luzonite (Cu3AsS4), at 300 K by r2SCAN => lattice thermal conductivity (a) 5.4 W/(m K), lattice thermal conductivity (b) 5.4 W/(m K), lattice thermal conductivity (c) 4.8 W/(m K); vs observed: Cu3AsS4 (enargite, Pmn21): thermal conductivity = 3.02 W/(m K); Cu3AsS4 (phase not stated): thermal conductivity = 3.02 W/(m K) (300 K)
SbB2O4F [P3_2, #145], at 600 K by r2SCAN => lattice thermal conductivity 1.7 W/(m K), isotopically pure lattice thermal conductivity 1.7 W/(m K), lattice thermal conductivity in 100 nm grains 1.6 W/(m K), lattice thermal diffusivity 0.53 mm²/s, isochoric heat capacity 3.29 MJ/(m³ K), heat capacity weighted anharmonic linewidth percent of frequency 4.7
Ca2Cu2ZrS5 [C2/m], at 300 K by r2SCAN => lattice thermal conductivity 1.6 W/(m K), isotopically pure lattice thermal conductivity 1.6 W/(m K), lattice thermal conductivity in 100 nm grains 1.4 W/(m K), lattice thermal diffusivity 0.83 mm²/s, isochoric heat capacity 1.97 MJ/(m³ K), heat capacity weighted anharmonic linewidth percent of frequency 4.7
ordered Hf0.5Ti0.5O2 [P2_12_12, #18], at 300 K by r2SCAN => lattice thermal conductivity (a) 5.0 W/(m K), lattice thermal conductivity (b) 6.3 W/(m K), lattice thermal conductivity (c) 3.4 W/(m K)
Ni2FeTaO6 [R3], at 300 K by r2SCAN+U => lattice thermal conductivity (a) 8.2 W/(m K), lattice thermal conductivity (b) 8.2 W/(m K), lattice thermal conductivity (c) 8.2 W/(m K)
Ba2B2O5 (barium pyroborate) [P-1, #2], at 300 K by r2SCAN => lattice thermal conductivity (a) 1.8 W/(m K), lattice thermal conductivity (b) 1.1 W/(m K), lattice thermal conductivity (c) 1.3 W/(m K)
BaMnS2O8 [R-3, #148], at 600 K by r2SCAN+U => lattice thermal conductivity 1.2 W/(m K), isotopically pure lattice thermal conductivity 1.2 W/(m K), lattice thermal conductivity in 100 nm grains 1.1 W/(m K), lattice thermal diffusivity 0.45 mm²/s, isochoric heat capacity 2.72 MJ/(m³ K), heat capacity weighted anharmonic linewidth percent of frequency 7.0
grossite (calcium dialuminate), at 300 K by r2SCAN => lattice thermal conductivity (a) 6.0 W/(m K), lattice thermal conductivity (b) 5.6 W/(m K), lattice thermal conductivity (c) 8.3 W/(m K)
MnTeO3 [Pnma], at 300 K by r2SCAN+U => lattice thermal conductivity 2.4 W/(m K), isotopically pure lattice thermal conductivity 2.4 W/(m K), lattice thermal conductivity in 100 nm grains 2.0 W/(m K), lattice thermal diffusivity 0.92 mm²/s, isochoric heat capacity 2.57 MJ/(m³ K), heat capacity weighted anharmonic linewidth percent of frequency 4.4
PbFCl-type samarium oxychloride, at 600 K by r2SCAN => lattice thermal conductivity 2.9 W/(m K), isotopically pure lattice thermal conductivity 2.9 W/(m K), lattice thermal conductivity in 100 nm grains 2.6 W/(m K), lattice thermal diffusivity 1.3 mm²/s, isochoric heat capacity 2.23 MJ/(m³ K), heat capacity weighted anharmonic linewidth percent of frequency 4.8
FeV2O6 [C2/m], at 300 K by r2SCAN+U => lattice thermal conductivity (a) 3.9 W/(m K), lattice thermal conductivity (b) 6.8 W/(m K), lattice thermal conductivity (c) 3.6 W/(m K)
AlBa2SbSe5 [Cmc2_1, #36], at 300 K by r2SCAN+rVV10 => lattice thermal conductivity 0.81 W/(m K), isotopically pure lattice thermal conductivity 0.82 W/(m K), lattice thermal conductivity in 100 nm grains 0.73 W/(m K), lattice thermal diffusivity 0.60 mm²/s, isochoric heat capacity 1.36 MJ/(m³ K), heat capacity weighted anharmonic linewidth percent of frequency 5.5
grumiplucite (HgBi2S4), at 300 K by r2SCAN+rVV10 => lattice thermal conductivity (a) 1.1 W/(m K), lattice thermal conductivity (b) 2.4 W/(m K), lattice thermal conductivity (c) 1.3 W/(m K)
Nb2Ni4O9 [Pbcn, #60], at 600 K by r2SCAN+U => lattice thermal conductivity 3.0 W/(m K), isotopically pure lattice thermal conductivity 3.1 W/(m K), lattice thermal conductivity in 100 nm grains 2.6 W/(m K), lattice thermal diffusivity 0.84 mm²/s, isochoric heat capacity 3.63 MJ/(m³ K), heat capacity weighted anharmonic linewidth percent of frequency 4.9
V4Ag2CaO12 [P4/nbm, #125], at 300 K by r2SCAN => lattice thermal conductivity 1.7 W/(m K), isotopically pure lattice thermal conductivity 1.7 W/(m K), lattice thermal conductivity in 100 nm grains 1.5 W/(m K), lattice thermal diffusivity 0.76 mm²/s, isochoric heat capacity 2.23 MJ/(m³ K), heat capacity weighted anharmonic linewidth percent of frequency 3.4
ordered GaSb0.5P0.5 [P-4m2, #115], at 600 K by r2SCAN+rVV10 => lattice thermal conductivity (a) 13 W/(m K), lattice thermal conductivity (b) 13 W/(m K), lattice thermal conductivity (c) 10 W/(m K)